First-principles data

Q: What does Boltzmann equation in r²SCAN, with Sb's mass set to 24.3 give for wurtzite-derived Mg2SbN3 [Cmc21] (temperature: 300, mass of: Sb, mass: 24.3)?
A: The share of the lattice thermal conductivity that is tunnelling between modes at 300 K by the Boltzmann equation in r2SCAN, with one element's mass changed is 0.53 %, the share of the heat-carrying phonons' scattering that is by four-phonon collisions at 300 K by the Boltzmann equation in r2SCAN, with one element's mass changed is 3.1 %, the free path beyond which half of the heat is carried at 300 K by the Boltzmann equation in r2SCAN, with one element's mass changed is 157.9 nm, the lattice thermal conductivity along a at 300 K by the Boltzmann equation in r2SCAN, with one element's mass changed is 56.32 W/(m K), the lattice thermal conductivity along b at 300 K by the Boltzmann equation in r2SCAN, with one element's mass changed is 62.86 W/(m K) and the lattice thermal conductivity along c at 300 K by the Boltzmann equation in r2SCAN, with one element's mass changed is 71.01 W/(m K).

Task: estimate the Boltzmann equation in r²SCAN+rVV10, with Ga's mass set to 114.8 result for Ga5 Sb3 Sn1 Te1 [P1, #1] (temperature: 300, mass of: Ga, mass: 114.8).
Answer: share of the lattice thermal conductivity that is tunnelling between modes at 300 K by the Boltzmann equation in r2SCAN, with one element's mass changed 1.21 %, share of the heat-carrying phonons' scattering that is by four-phonon collisions at 300 K by the Boltzmann equation in r2SCAN, with one element's mass changed 11.3 %, free path beyond which half of the heat is carried at 300 K by the Boltzmann equation in r2SCAN, with one element's mass changed 166.4 nm, lattice thermal conductivity along a at 300 K by the Boltzmann equation in r2SCAN, with one element's mass changed 9.79 W/(m K), lattice thermal conductivity along b at 300 K by the Boltzmann equation in r2SCAN, with one element's mass changed 9.92 W/(m K) and lattice thermal conductivity along c at 300 K by the Boltzmann equation in r2SCAN, with one element's mass changed 9.85 W/(m K)

Q: What does Boltzmann equation in r²SCAN, with Hg's mass set to 50 give for C3 Hg1 Si3 [Pm-3n, #223] (temperature: 300, mass of: Hg, mass: 50.0)?
A: The share of the lattice thermal conductivity that is tunnelling between modes at 300 K by the Boltzmann equation in r2SCAN, with one element's mass changed is 1.00 %, the share of the heat-carrying phonons' scattering that is by four-phonon collisions at 300 K by the Boltzmann equation in r2SCAN, with one element's mass changed is 3.0 %, the free path beyond which half of the heat is carried at 300 K by the Boltzmann equation in r2SCAN, with one element's mass changed is 342.7 nm, the lattice thermal conductivity along a at 300 K by the Boltzmann equation in r2SCAN, with one element's mass changed is 77.30 W/(m K), the lattice thermal conductivity along b at 300 K by the Boltzmann equation in r2SCAN, with one element's mass changed is 77.30 W/(m K) and the lattice thermal conductivity along c at 300 K by the Boltzmann equation in r2SCAN, with one element's mass changed is 77.30 W/(m K).

Q: What does Boltzmann equation in r²SCAN, with Ta's mass set to 92.9 give for B1 O4 Ta1 [I41/amd, #141] (temperature: 300, mass of: Ta, mass: 92.9)?
A: The share of the lattice thermal conductivity that is tunnelling between modes at 300 K by the Boltzmann equation in r2SCAN, with one element's mass changed is 0.99 %, the share of the heat-carrying phonons' scattering that is by four-phonon collisions at 300 K by the Boltzmann equation in r2SCAN, with one element's mass changed is 2.1 %, the free path beyond which half of the heat is carried at 300 K by the Boltzmann equation in r2SCAN, with one element's mass changed is 136.7 nm, the lattice thermal conductivity along a at 300 K by the Boltzmann equation in r2SCAN, with one element's mass changed is 43.34 W/(m K), the lattice thermal conductivity along b at 300 K by the Boltzmann equation in r2SCAN, with one element's mass changed is 43.34 W/(m K) and the lattice thermal conductivity along c at 300 K by the Boltzmann equation in r2SCAN, with one element's mass changed is 55.45 W/(m K).

Task: estimate the Boltzmann equation in r²SCAN, with Ba's mass set to 40 result for Ba1 La2 O4 [Pnma, #62] (temperature: 300, mass of: Ba, mass: 40.0).
Answer: share of the lattice thermal conductivity that is tunnelling between modes at 300 K by the Boltzmann equation in r2SCAN, with one element's mass changed 22.78 %, share of the heat-carrying phonons' scattering that is by four-phonon collisions at 300 K by the Boltzmann equation in r2SCAN, with one element's mass changed 15.6 %, free path beyond which half of the heat is carried at 300 K by the Boltzmann equation in r2SCAN, with one element's mass changed 12.3 nm, lattice thermal conductivity along a at 300 K by the Boltzmann equation in r2SCAN, with one element's mass changed 1.49 W/(m K), lattice thermal conductivity along b at 300 K by the Boltzmann equation in r2SCAN, with one element's mass changed 3.14 W/(m K) and lattice thermal conductivity along c at 300 K by the Boltzmann equation in r2SCAN, with one element's mass changed 1.43 W/(m K)

Task: estimate the Boltzmann equation in r²SCAN+rVV10, with Sr's mass set to 40.1 result for As2 Ca2 O1 Sr2 [I4/mmm, #139] (temperature: 300, mass of: Sr, mass: 40.1).
Answer: share of the lattice thermal conductivity that is tunnelling between modes at 300 K by the Boltzmann equation in r2SCAN, with one element's mass changed 3.46 %, share of the heat-carrying phonons' scattering that is by four-phonon collisions at 300 K by the Boltzmann equation in r2SCAN, with one element's mass changed 14.7 %, free path beyond which half of the heat is carried at 300 K by the Boltzmann equation in r2SCAN, with one element's mass changed 21.9 nm, lattice thermal conductivity along a at 300 K by the Boltzmann equation in r2SCAN, with one element's mass changed 5.98 W/(m K), lattice thermal conductivity along b at 300 K by the Boltzmann equation in r2SCAN, with one element's mass changed 5.98 W/(m K) and lattice thermal conductivity along c at 300 K by the Boltzmann equation in r2SCAN, with one element's mass changed 3.79 W/(m K)

Task: estimate the Boltzmann equation in r²SCAN, with N's mass set to 2 result for Ga2 Ge1 N4 Zn1 [I-42m, #121] (temperature: 300, mass of: N, mass: 2.0).
Answer: share of the lattice thermal conductivity that is tunnelling between modes at 300 K by the Boltzmann equation in r2SCAN, with one element's mass changed 0.00 %, share of the heat-carrying phonons' scattering that is by four-phonon collisions at 300 K by the Boltzmann equation in r2SCAN, with one element's mass changed 2.0 %, free path beyond which half of the heat is carried at 300 K by the Boltzmann equation in r2SCAN, with one element's mass changed 559.9 nm, lattice thermal conductivity along a at 300 K by the Boltzmann equation in r2SCAN, with one element's mass changed 117.33 W/(m K), lattice thermal conductivity along b at 300 K by the Boltzmann equation in r2SCAN, with one element's mass changed 117.33 W/(m K) and lattice thermal conductivity along c at 300 K by the Boltzmann equation in r2SCAN, with one element's mass changed 129.07 W/(m K)